| compound | space group | functional | result |
|---|---|---|---|
| TeSO$_6$ | #148 | DFT (LDA) | volume of the unit cell (hexagonal axes) 222.5 Å³; number of atoms in the cell 24 |
| Sr$_2$HfPtO$_6$ | #225 | WC | unit-cell volume 518.6 Å³; number of atoms in the cell 40 |
| Hf$_4$ZrTiS$_2$Se$_{10}$ | #1 | HSE06+D3 | unit cell volume 443.1 Å³; number of formula units Z 1 |
| WPI | #187 | rev-vdW-DF2 | unit cell volume (6 atoms) 122.5 Å³ |